DFT results

BiLaKCsTe4 (space group #10) was studied in DFT-HSE06, where its average Te-site bond length (3 nearest neighbors) equals 3.208 angstrom.